Computed values

Q: What does GGA-PBEsol give for CsYS2 (space group P63/mmc)?
A: The volume of the conventional unit cell (Z = 2) is 223.2 Å³.

Task: estimate the r²SCAN result for Nb3W4Mo4 (space group C2/m).
Answer: volume of the conventional unit cell (22 atoms) 358.1 Å³ and volume per atom 16.28 Å³

Q: What does GGA-PBEsol give for SiGe (space group P3m1)?
A: The volume of the conventional unit cell is 127.7 Å³ and the number of formula units Z is 3.

Task: estimate the r²SCAN result for Ba4Zn3Al (space group Pmm2).
Answer: volume of the conventional unit cell (Z = 1) 282.6 Å³

Q: What does HSEsol give for Sr2CuZn (space group R3m)?
A: The volume of the conventional unit cell (hexagonal axes) is 391.1 Å³, the number of atoms in the cell is 12 and the volume per atom is 32.59 Å³.

Task: estimate the r²SCAN result for NaYCu2Sb2 (space group P-3m1).
Answer: volume of the conventional unit cell 138.4 Å³ and number of atoms in the cell 6

Task: estimate the PET-OMAD-S (machine-learned potential) result for Ta5MoPt10 (space group Immm).
Answer: volume of the conventional unit cell (32 atoms) 496.6 Å³

Task: estimate the GGA-PBEsol result for CrGa (space group I-4m2).
Answer: volume of the conventional unit cell 228.0 Å³, number of formula units Z 8 and volume per atom 14.25 Å³

Q: What does r²SCAN give for VPd2 (space group Immm)?
A: The volume of the conventional unit cell is 86.58 Å³ and the number of atoms in the cell is 6.

Task: estimate the r²SCAN result for Cu2ReO3(CN)3 (space group R3).
Answer: volume of the conventional unit cell (hexagonal axes) 634.3 Å³ and number of atoms in the cell 36

Q: What does r²SCAN give for BaCu2Ga (space group R-3m)?
A: The volume of the conventional unit cell (hexagonal axes) is 269.4 Å³, the number of formula units Z is 3 and the volume per atom is 22.45 Å³.

Q: What does r²SCAN+D3(BJ) give for MnBr2 (space group C2/m)?
A: The volume of the conventional unit cell is 159.4 Å³ and the number of formula units Z is 2.